First-principles data

| Compound | Space group | Method | Result |
|---|---|---|---|
| BaAl | P-1 | HSE06 | unit cell volume 288.1 Å³; number of atoms in the cell 8; volume per atom 36.01 Å³ |
| Al<sub>5</sub>Co<sub>2</sub>Ru<sub>3</sub> | P2/m, No. 10 | PBEsol | unit cell volume 124.9 Å³; number of atoms in the cell 10 |